Computed values

orthorhombic Fe4O5 in Cmcm; PBE+U; density 5.37 g/cm³
cubic LiHgAs in F-43m; DFT-PBEsol; shear modulus (Hill average) 26.13 GPa; Young's modulus (Hill average) 67.26 GPa; elastic constant C11 79.83 GPa; elastic constant C12 39.05 GPa; elastic constant C44 30.84 GPa; Poisson's ratio (Hill average) 0.287